First-principles data

Compound  Symmetry  Functional  Result
Mg3ZnO4  I-42m  PBEsol  volume of the unit cell 190.2 Å³; number of formula units Z 2
Sc3C2Cl  P6_3/mmc  r2SCAN  volume of the unit cell (Z = 2) 180.0 Å³
Si2H2Cl4  P2_1/c  SevenNet-0+D3(BJ) (machine-learned potential)  volume of the unit cell 362.8 Å³; number of atoms in the cell 16
InAlSb2O8  C2/c  r2SCAN  volume of the unit cell (48 atoms) 525.6 Å³
Ta2W3Mo2 intermetallic  R-3m  r2SCAN  volume of the unit cell (hexagonal axes, 21 atoms) 342.3 Å³
MnAl  P4/nmm  r2SCAN  volume of the unit cell 56.68 Å³; number of formula units Z 2
Ta6CN5  P-31m  r2SCAN  volume of the unit cell (Z = 1) 127.8 Å³
(H3O)LiSO4  R3  PBEsol  volume of the unit cell (hexagonal axes) 362.1 Å³; number of formula units Z 3
tantalum aluminum fluoride (TaAlF6)  Fm-3m  r2SCAN  volume of the unit cell (Z = 4) 765.1 Å³; volume per atom 23.91 Å³
bcc Au  -  PET-OMAD-S (machine-learned potential)  volume of the unit cell (2 atoms) 33.96 Å³; volume per atom 16.98 Å³
Co4PtNiAl2 intermetallic  Cmmm  MACE-MPA-0 (machine-learned potential)  volume of the unit cell (Z = 2) 195.2 Å³
gallium aluminum phosphide (Ga2Al3P5)  Cm  GFN1-xTB (tight binding)  volume of the unit cell 436.1 Å³; number of formula units Z 2; volume per atom 21.80 Å³